First-principles data

formula & space group & system & method & result \\
\hline
Heusler FeCo2Ge & Fm-3m & - & DFT-PBEsol & lowest optical phonon frequency at Γ (imaginary shown as negative) 211.0 cm^-1 \\
Li$_3$AgCl$_4$ & R3m & +1% equibiaxial strain in (0001) & DFT-PBEsol & lowest optical phonon frequency at Γ (imaginary shown as negative) 23.73 cm^-1; relative permittivity ε$_r$ (electronic contribution, averaged over directions) 2.862; directionally averaged long-wavelength refractive index 1.692; n$_e$ − n$_o$ -0.011 \\
TiRuCoGa & F$\bar{4}$3m & P = 4 GPa & DFT-PBEsol & lowest optical phonon frequency at Γ (imaginary shown as negative) 236.0 cm^-1 \\
Cs2RbAsF6 & Fm-3m & -0.8% uniaxial strain along [110] & DFT-HSE06 & lowest optical phonon frequency at Γ (imaginary shown as negative) -78.38 cm^-1 \\
Tl$_2$HSeBr & P2$_1$/m & -1.2% equibiaxial strain in (001) & DFT-r2SCAN & lowest optical phonon frequency at Γ (imaginary shown as negative) 23.03 cm^-1; relative permittivity ε$_r$ (electronic contribution, averaged over directions) 6.140; directionally averaged long-wavelength refractive index 2.478 \\
LaMgGa$_2$Al & I$\bar{4}$m2 & - & PET-OMat-S (machine-learned potential) & lowest optical phonon frequency at Γ (imaginary shown as negative) 83.43 cm^-1 \\
WMoRu$_4$Rh$_2$ & Amm2 & - & PET-OMAD-S (machine-learned potential) & lowest optical phonon frequency at Γ (imaginary shown as negative) 104.6 cm^-1 \\
ScSF & Pnma & - & DFT-PBEsol & lowest optical phonon frequency at Γ (imaginary shown as negative) 85.62 cm^-1; orientation-averaged phonon thermal conductivity at 300 K 5.675 W m-1 K-1; average κ$_L$ at 300 K (isotopically pure) 5.683 W m-1 K-1 \\
ilmenite-type MnNiO3 & R-3 & - & DFT-r2SCAN & lowest optical phonon frequency at Γ (imaginary shown as negative) 196.9 cm^-1 \\
Hg4Se3Te & R3m & - & SG4 & lowest optical phonon frequency at Γ (imaginary shown as negative) 17.02 cm^-1 \\
Cu1 La3 Se7 Sn1 & P6_3 & ε_biax = -2.4% in the (0001) plane & DFT-PBEsol & lowest optical phonon frequency at Γ (imaginary shown as negative) 33.79 cm^-1 \\
In$_6$GaP$_4$As$_3$ & R3m & - & DFT-PBEsol & lowest optical phonon frequency at Γ (imaginary shown as negative) 27.53 cm^-1 \\
YGe$_2$NbO$_8$ & I$\bar{4}$m2 & - & PET-OMat-S (machine-learned potential) & lowest optical phonon frequency at Γ (imaginary shown as negative) 91.42 cm^-1; orientation-averaged phonon thermal conductivity at 300 K 8.786 W m-1 K-1; in-plane (⊥ c) lattice thermal conductivity at 300 K 8.007 W m-1 K-1; c-axis lattice thermal conductivity at 300 K 10.34 W m-1 K-1; average κ$_L$ at 300 K (isotopically pure) 8.838 W m-1 K-1 \\
L21 NbRu$_2$Al & - & +1.5% axial strain in the [111] direction & SevenNet-0 (machine-learned potential) & lowest optical phonon frequency at Γ (imaginary shown as negative) 55.60 cm^-1 \\
Ti$_2$Cr & Cmcm & +2.4% axial strain in the [010] direction & HISS & lowest optical phonon frequency at Γ (imaginary shown as negative) 59.13 cm^-1 \\
K2AgSbO4 & I-4 & - & DFT-PBEsol & lowest optical phonon frequency at Γ (imaginary shown as negative) -44.43 cm^-1 \\